With HSE06+D3, we obtain for InGeTe3 (space group #148) a cell volume V (hexagonal axes) of 884.4 Å³, a number of atoms in the cell of 30 and a volume per atom of 29.48 Å³.
Calculations on TiIrGe (space group #216) with LAK yield a unit cell volume of 213.2 Å³, a number of atoms in the cell of 12 and a volume per atom of 17.76 Å³.
Calculations on KCuBi2O2Se2 (space group #115) with GGA-PBEsol yield a unit cell volume (Z = 1) of 156.8 Å³ and a volume per atom of 19.59 Å³.
Calculations on ZrGa8C7 (space group R-3m) with HSE yield a volume of the conventional unit cell (hexagonal axes, 48 atoms) of 591.8 Å³.
With HSE, we obtain for AgGaO2 (space group #122) a unit cell volume of 219.0 Å³, a number of atoms in the cell of 16 and a volume per atom of 13.69 Å³.
With MACE-MPA-0 (machine-learned potential), we obtain for Sn2Si5Ge (space group #156) a unit cell volume of 195.0 Å³ and a number of formula units Z of 1.
With revPBE, we obtain for orthorhombic V2O5 (space group #59) (remark: it relaxed far from the starting structure) a cell volume of 277.2 Å³ and a number of formula units Z of 2.
With GFN1-xTB (tight binding), we obtain for SiGe7 (space group P-43m) a volume of the conventional unit cell of 192.3 Å³, a number of formula units Z of 1 and a volume per atom of 24.04 Å³.
Calculations on RuNi2Si6 (space group #164) with SevenNet-0 (machine-learned potential) yield a unit cell volume of 125.6 Å³ and a number of formula units Z of 1.
With GGA-PBE, we obtain for TiWO5 (space group Pmn21) a conventional cell volume (Z = 2) of 189.6 Å³.
Calculations on MoCrGaC (space group #164) with PET-OMat-S (machine-learned potential) yield a unit-cell volume (8 atoms) of 98.88 Å³.
Calculations on ZrOSe (space group #198) with r²SCAN yield a volume of the conventional unit cell (Z = 4) of 199.8 Å³.